DFT results

formula & space group & functional & remark & result \\
\hline
Zr$_{8}$S$_{3}$ & C2/m & r2SCAN meta-GGA & - & net magnetic moment 0.28 μB per formula unit \\
C$_{2}$H$_{4}$O$_{3}$Se & P-1 & r2SCAN+rVV10 & - & total spin moment 0.00 μB/formula unit \\
ThO & Fm-3m & r2SCAN meta-GGA & - & net moment per formula unit 0.00 μB \\
WMn$_{2}$Co$_{4}$Ge & P4/mmm & r2SCAN meta-GGA & - & total spin moment per formula unit 11.93 μB \\
MnSnO3(OH) & Cc & r2SCAN+rVV10 & - & magnetic moment 4.00 μB per formula unit \\
Ba$_{4}$CoI$_{2}$O$_{12}$ & R-3m & r2SCAN meta-GGA & - & total spin moment per formula unit 0.00 μB \\
TmTe$_{5}$ & Cmcm & vdW-DF-cx & 4f moments left out & magnetic moment per formula unit 0.00 μB \\
silver orthovanadate (Ag$_{3}$VO$_{4}$) & P1 & r2SCAN meta-GGA & - & magnetic moment 0.00 μB per formula unit \\
AuCoIn$_{2}$ & P3m1 & DFT (PBEsol) & another spin order may be lower & total magnetic moment per formula unit 1.24 μB \\
potassium hexafluoroosmate(V) (KOsF$_{6}$) & R-3m & DFT-LDA & another spin order may be lower & net magnetic moment 3.00 μB/formula unit \\
L12 Ni3Fe & Pm-3m & DFT (PBEsol) & - & total magnetic moment per formula unit 4.66 μB \\
ThRuTe & F-43m & r2SCAN meta-GGA & - & net magnetic moment 0.00 μB per formula unit \\
HfTi$_{2}$O$_{6}$ & P-31m & r2SCAN meta-GGA & - & total magnetic moment 0.00 μB per formula unit \\
Ag$_{3}$BiO$_{3}$ & I4$_{1}$ & r2SCAN meta-GGA & - & total magnetic moment 0.00 μB/formula unit \\
Mn2Ga5 & P4/mbm & DFT (PBEsol) & - & total magnetic moment 4.04 μB/formula unit \\
MnNiBe2 & Fm-3m & r2SCAN meta-GGA & - & total spin moment per formula unit 3.31 μB \\